First-principles data

We ran DFT (r2SCAN) on the 99Ru Mössbauer spectrum of Ta2MnRu3 (space group P4/mmm) and found that its average Mössbauer isomer shift (IS) referenced to ruthenium metal is -0.10 mm/s.
When Cl4 Li1 Na1 Pb1 (space group Imma, no. 74) is calculated with r2SCAN+rVV10 shifted to the HSE06 gap, the direct absorption edge (α = 1 μm⁻¹) is 4.81 eV, the computed absorption onset energy minus bandgap is 0.32 eV, the direct absorption edge (α = 10 μm⁻¹) is 5.08 eV, the direct absorption coefficient at 589 nm is 0.00 per μm and the limiting efficiency of a 0.5-micrometre-thick solar cell based on the direct absorption spectrum is 0.0 %.
We ran DFT (r2SCAN) on Cs3 H5 Pd1 (space group P4/mbm, no. 127) and found that its electron effective mass m_n* (density of states) is 1.7 m₀, its conduction band effective density of states N_c at 300 K is 5.3e+19 per cm³, its E_CB2 − E_CB1 is 0.00 eV, its effective mass of a hole (m*_h) is 0.81 m₀, its hole DOS effective mass is 0.78 m₀ and its valence band effective density of states N_v at 300 K is 1.7e+19 per cm³.
We ran r2SCAN+rVV10 on Cs1 Se4 Y1 (space group P4/nbm, no. 125) (evaluated at temperature T = 300 K) and found that its phonon frequency below which 50% of the heat is carried for a grain size of 100 nm is 45 cm⁻¹ and its phonon frequency below which 90% of the heat is carried for a grain size of 100 nm is 105 cm⁻¹.
We ran DFT (r2SCAN) on Ni4CuSb (space group C2/m) and found that its mean atomic volume is 12.0 Å^3/atom.
We ran r2SCAN shifted to the HSE06 gap on K2TeO2F4 (space group I4/m) and found that its refractive index at 589 nm (E ⊥ c) is 1.48 and its index of refraction along c at a wavelength of 589 nm is 1.57.
When p-type conduction in S4 Si1 Sr2 (space group P21/m, no. 11) is calculated with r2SCAN with spin–orbit coupling, the maximum PF/τ at 300 K is 10 ×10¹⁰ W/(m K² s), the maximum PF/τ at 600 K is 21 ×10¹⁰ W/(m K² s) and the maximum PF/τ at 900 K is 32 ×10¹⁰ W/(m K² s).
We ran DFT (r2SCAN) on Fe1 Rh3 V2 (space group Cmmm, no. 65) and found that its lightness (L*) is 85, its CIELAB red-green coordinate a* is 0.00, its CIELAB yellow-blue coordinate b* is 1 and its colour coordinate C* (CIELAB) is 1.
We ran hybrid DFT (HSE06) on F6 Mn1 Tl1 (space group R-3, no. 148) (with the lattice vectors of TlCoF6) (remark: doubtful: the result may owe much to the strain of another method's geometry) and found that its magnetic moment is 0.25 μ_B/atom.
When Na4 O4 Ru1 (space group P-1, no. 2) is calculated with DFT (r2SCAN), the modulus of elasticity in shear is 24 GPa and the E-modulus is 61 GPa.
We ran r2SCAN with spin–orbit coupling on F2 Hg1 (space group Fm-3m, no. 225) (remark: The undoped crystal's own electrons and holes change the coefficient by 10 μV/K or more up to 10¹⁸ per cm³ at 900 K, and the second set's often at heavier doping and lower temperature too. Those values hang on the gap, and on giving electrons and holes the same relaxation time. r2SCAN usually makes a gap too narrow. HSE06 gives these bands a gap of 2.48 eV) and found that its intrinsic Seebeck coefficient at 600 K with DOS scattering is -904 μV K⁻¹ and its intrinsic Seebeck coefficient at 900 K with DOS scattering is -591 μV K⁻¹.
We ran r2SCAN with spin–orbit coupling on electrons as charge carriers in Bi4 O11 V2 (space group Cm, no. 8) and found that its maximum PF/τ at 300 K is 5.0 ×10¹⁰ W/(m K² s), its maximum PF/τ at 600 K is 10 ×10¹⁰ W/(m K² s) and its maximum PF/τ at 900 K is 13 ×10¹⁰ W/(m K² s).
When Mo2 O11 V2 (space group R-3m, no. 166) is calculated with r2SCAN+U, the compression modulus is 58 GPa.
When Ga3 La2 Mg1 Ni4 (space group P-4m2, no. 115) is calculated with DFT (r2SCAN), the nearest-neighbour bond length d(Ni–Ga) is 2.39 Å, the nearest-neighbour bond length d(Mg–Ni) is 2.55 Å and the nearest-neighbour bond length d(La–Ni) is 3.19 Å.
We ran DD-r2SCANH with spin-orbit coupling on Be1 La1 O5 Sb1 (space group C2/c, no. 15) and found that its computed bandgap is 6.32 eV.
We ran DFT (r2SCAN) on Co2 Ni1 Sc4 (space group R-3m, no. 166) and found that its mean Bader charge on scandium atoms is 1.36 e, its mean Bader charge on cobalt atoms is -2.01 e and its mean Bader charge on nickel atoms is -1.41 e.
We ran hybrid DFT (HSE06) on Br6 Cd1 K1 V1 (space group C2/c, no. 15) and found that its largest sphere-integrated V moment magnitude is 1.84 Bohr magnetons.
We ran DFT (r2SCAN) on Ba6 Bi1 In2 (space group Immm, no. 71) and found that its closest In–In contact distance is 3.06 Å, its nearest-neighbour bond length d(Ba–In) is 3.50 Å and its nearest-neighbour bond length d(Ba–Bi) is 3.75 Å.
We ran DFT (r2SCAN) on Nb1 P1 Ta1 (space group Pnma, no. 62) and found that its imaginary part of the interband dielectric function at 0.5 eV is 105, its imaginary part of the interband dielectric function at 0.75 eV is 64, its imaginary part of the interband dielectric function at 1 eV is 53, its imaginary part of the interband dielectric function at 1.25 eV is 35, its imaginary part of the interband dielectric function at 1.5 eV is 25 and its imaginary part of the interband dielectric function at 2 eV is 22.
When Ir1 Pt1 Sc1 Sn1 (space group F-43m, no. 216) is calculated with DFT (r2SCAN), the N_3d(E_F) of Sc in states/(eV·Sc atom) is 0.37, the N_5d(E_F) of Ir in states/(eV·Ir atom) is 0.83, the N_5d(E_F) of Pt in states/(eV·Pt atom) is 0.42, the N_5s(E_F) of Sn in states/(eV·Sn atom) is 0.098 and the N_5p(E_F) of Sn in states/(eV·Sn atom) is 0.34.
We ran hybrid DFT (HSE06) on Ag1 Ba1 La1 O4 (space group I4mm, no. 107) and found that its mean atomic volume is 15.4 Å^3/atom.
We ran DFT (r2SCAN) on Ga1 La1 O8 V2 (space group P-3m1, no. 164) and found that its compression modulus is 114 GPa.
When an In vacancy in In2 Mg2 Se5 (space group P-3m1, no. 164) (at the allowed chemical potentials that minimize its formation energy) is calculated with r2SCAN+rVV10 with HSE06 band edges (remark: further charges may be stable), the formation energy at the VBM for charge state +1 is 1.45 eV, the formation energy at the VBM for charge state 0 is 2.42 eV, the formation energy at the VBM for charge state -1 is 2.49 eV, the formation energy at the VBM for charge state -2 is 3.77 eV and the formation energy at the VBM for charge state -3 is 4.83 eV.
When CsCo2P2 (space group I4/mmm) (-0.8% uniaxial strain along [001]) is calculated with PET-OMat-S (machine-learned potential) (remark: without LO-TO splitting), the highest optical phonon frequency at Γ is 375 cm⁻¹.
We ran DFT (r2SCAN) on Ca5 N5 Np1 (space group C2/m, no. 12) and found that its ΔE_hull is 11 meV per atom, its atomisation energy per atom is 4.79 eV per atom, its ρ is 4.77 g/cm³ and its formation energy E_f calculated with spin–orbit coupling (SOC) is -1.281 eV per atom.
When a Si dopant on an Al site in alpha-Al2O3 (space group R-3c, no. 167) is calculated with hybrid DFT (HSE06), the transition level (−1/+1) above E_v is 7.04 eV and the transition level (−1/+1) below E_c is 1.06 eV.
When Co3 Fe3 Ni2 (space group P4mm, no. 99) is calculated with DFT (PBEsol), the computed bandgap is 0.00 eV.
We ran hybrid DFT (HSE06) on Ba1 K2 Sn1 Te4 (space group I-42m, no. 121) and found that its computed bandgap is 1.57 eV.
When Mo13 Pd1 S26 (space group P-1, no. 2) is calculated with HSE06+D3, the computed bandgap is 1.10 eV.
When Fe12 Sc1 (space group I4/mmm, no. 139) is calculated with DFT (r2SCAN), the magnetic moment is 2.33 μ_B/atom.
When ordered HfSe1.5S1.5 (space group Pm, no. 6) is calculated with HSE06 with spin–orbit coupling, the Seebeck coefficient at zero doping and T = 900 K is -94 μV K⁻¹.
We ran Boltzmann equation in r2SCAN on ordered Mg0.8Zn0.2O (space group C2/m, no. 12) and found that its proportion of κ_L due to wave-like phonon tunnelling at 300 K (Boltzmann equation, r2SCAN) is 5.00 %, its ratio of κ_L in the most conductive direction to that in the least conductive at 300 K (Boltzmann transport, r²SCAN) is 1.86, its 300 K lattice thermal conductivity (LTC) in the lowest-κ direction from r2SCAN Boltzmann transport calculations is 11.37 W/(m·K), its r2SCAN BTE mode-averaged phonon linewidth normalized by frequency at 300 K is 1.40 % and its κ_l,avg at T = 300 K (r²SCAN) is 16.2 W/(m·K).